Calculated properties

* AgCuHgGeTe4 in I-4: r2SCANh total magnetic moment per formula unit 0.00 μB
* NaZrCl4 in P-1: HSE06+D3 magnetic moment 0.00 μB/formula unit
* YNi2B2 in C2/c: r²SCAN total spin moment 0.00 μB/formula unit
* GdPd2Si2 in I4/mmm: r²SCAN magnetic moment 0.00 μB per formula unit
* Ti5Co6Zn in Immm: r²SCAN net magnetic moment 4.00 μB per formula unit
* NaRhZn2P in P4/nmm: r2SCAN+rVV10 total magnetic moment per formula unit 0.00 μB
* Fe2CoPd2 in I4mm: r²SCAN (remark: another spin order may be lower) net magnetic moment 8.88 μB per formula unit
* SrScCoRuAg in Pmc21: r²SCAN magnetic moment 0.00 μB/formula unit
* stibiocolumbite (NbSbO4): HSE total magnetic moment 0.00 μB/formula unit
* Na3TcF8 in Pm-3m: r²SCAN total magnetic moment per formula unit 0.00 μB
* Cs2PtH2 in I4/mmm: r2SCAN+rVV10 magnetic moment 0.00 μB/formula unit
* Li2BiSbO6 in R3: r²SCAN magnetic moment 0.00 μB/formula unit
* Tl5YS4 in P2/m: r2SCAN+rVV10 magnetic moment per formula unit 0.00 μB
* O1-NiO2 in P-3m1: r2SCAN+U+rVV10 net moment m per formula unit 0.00 μB
* Nb3SeS3 in Cm: r2SCAN+rVV10 total magnetic moment 0.00 μB/formula unit
* CaPt6B3 in P-3m1: r²SCAN magnetic moment per formula unit 0.00 μB
* Ba2ZnBr2Cl4 in I4/mmm: r2SCAN+rVV10 total spin moment 0.00 μB/formula unit
* BiGe7O15F in P1: HSE net magnetic moment 0.00 μB/formula unit
* RhCo in P-6m2: AM05 net magnetic moment 2.30 μB per formula unit
* As4Te4 in P21/c: r2SCAN+rVV10 net moment per formula unit 0.00 μB
* GdFe3(BO3)4 in R32: PBE0 (remark: in its own antiferromagnetic order) total magnetic moment 0.00 μB/formula unit
* NaPrSe2 in R-3m: r²SCAN (remark: other calculations of this phase find no net moment) total spin moment 2.0 μB per formula unit
* Ba2PuO2(AsO4)2 in C2/m: r²SCAN magnetic moment 2.00 μB/formula unit
* Gd2Mg8Bi7 in R-3m: GGA-PBE net moment 0.00 μB/formula unit
* Cu2MnZrS4 in Fmm2: PBEsol+U total magnetic moment 0.00 μB/formula unit
* scandium oxyhydroxide (ScO(OH)) in R3m: r2SCAN+rVV10 total spin moment 0.00 μB per formula unit
* Hg2Ir2O7 in Fd-3m: r²SCAN (remark: the magnetic order is undecided) net magnetic moment 1.16 μB/formula unit
* ZrBeSi in P-6m2: GGA-PBE net moment m per formula unit 0.00 μB
* YCrB3C in Pbam: GGA-PBE total spin moment per formula unit 0.00 μB
* NaFeO2 in C2/m: HSE magnetic moment per formula unit 0.00 μB
* Pd3Ge in I4/mmm: r²SCAN total spin moment 0.00 μB/formula unit
* LiCaSb in Pnma: r2SCAN+rVV10 net moment 0.00 μB/formula unit